Calculated properties

According to RPA@r2SCAN, wurtzite beryllium selenide (#186) has an energy relative to the zinc blende structure of 4.29 meV/atom.